First-principles data

* tetragonal Sr2WCrO6 [No. 123]: SCAN (remark: another spin order may be lower) magnetic moment 2.59 μB/formula unit
* NdBi2O4Br [P4/mmm]: r2SCAN (remark: 4f moments left out) magnetic moment 0.00 μB/formula unit